Computed values

formula; space group; functional; remark; result
PtCo2Fe; I-4m2, No. 119; HISS; -; total magnetic moment 7.43 μB per formula unit
Pb3Rh3Ba; R-3m, No. 166; DFT-r2SCAN; -; net moment 0.00 μB/formula unit
SnPt6Cr; P4/mmm, No. 123; MS1; -; total spin moment 2.92 μB per formula unit
Pu6UO12; R-3, No. 148; r2SCAN+U; -; magnetic moment 30.00 μB per formula unit
Hg4Te3Se; P-43m, No. 215; r2SCAN+rVV10; -; net magnetic moment 0.00 μB per formula unit
Sr2ZrRuO6; P4/mmm; PW91; not the ground state; net magnetic moment 1.53 μB per formula unit
Pt3Co; P6_3/mmc, No. 194; DFT-r2SCAN; -; total magnetic moment 3.25 μB/formula unit
Sn3Ge; P-4, No. 81; DFT-r2SCAN; -; magnetic moment 0.00 μB per formula unit
Ga3MgSr; I-4m2, No. 119; DFT-r2SCAN; -; net magnetic moment 0.00 μB/formula unit
cubic calcium zirconium hexafluoride; -; r2SCAN0; -; net magnetic moment 0.00 μB per formula unit
Mn4CoN5; I4/m, No. 87; DFT-r2SCAN; -; total spin moment per formula unit 0.00 μB
cadmium orthoborate (Cd3(BO3)2); R-3c, No. 167; DFT-r2SCAN; -; total spin moment per formula unit 0.00 μB
Li2CoCrO4; R-3m; r2SCAN+U; -; magnetic moment per formula unit 0.00 μB
PtPd4Mn3; Cmmm, No. 65; DFT-r2SCAN; -; magnetic moment per formula unit 4.11 μB
Ti2CCl2; R-3m, No. 166; r2SCAN+rVV10; -; total magnetic moment per formula unit 0.00 μB
Ba5Sr4; I4/mmm; DFT-r2SCAN; -; magnetic moment 0.30 μB/formula unit
TiBeLiF7; Cm, No. 8; r2SCAN+U; -; net magnetic moment 0.00 μB/formula unit
Mn3Se4; I-42m, No. 121; DFT-r2SCAN; -; magnetic moment 13.00 μB/formula unit
V3HfCo4; Im-3m, No. 229; WC; another spin order may be lower; total magnetic moment 6.83 μB per formula unit
Y12Ni5Zn; Immm; DFT-r2SCAN; -; net magnetic moment 0.00 μB per formula unit
sodium fluoborate (NaBF4); Pmn2_1, No. 31; DFT-HSE06; -; net magnetic moment 0.00 μB per formula unit
MnCaO2; P4/mmm, No. 123; DFT-r2SCAN; not the ground state; magnetic moment per formula unit 3.64 μB
FeMgF4; Cmmm, No. 65; mBJ; other calculations of this phase find no net moment; net moment per formula unit 4.00 μB
ZnV3ScO8; Cc, No. 9; DFT-r2SCAN; -; total spin moment per formula unit 0.00 μB
Pb3Sc5; P6_3/mcm, No. 193; r2SCANh; -; magnetic moment per formula unit 0.00 μB
Ni8Co9Y2; R-3m, No. 166; DFT-r2SCAN; -; total magnetic moment 19.13 μB per formula unit
IrSeI; F-43m; optB86b-vdW; -; magnetic moment 0.00 μB per formula unit
nickel thioindate (NiIn2S4); C2/m, No. 12; DFT-HSE06; -; magnetic moment 0.00 μB/formula unit
BeFeCo2; Fm-3m; DFT-r2SCAN; -; net moment 4.94 μB/formula unit
CrCs4S4; P4_2/nmc, No. 137; r2SCAN+rVV10; -; total magnetic moment 0.00 μB/formula unit
Sn2AlLa2; Immm, No. 71; DFT-r2SCAN; -; total magnetic moment per formula unit 0.61 μ_B
TaAcLa2O7; Cmcm, No. 63; DFT-r2SCAN; -; magnetic moment per formula unit 0.00 μB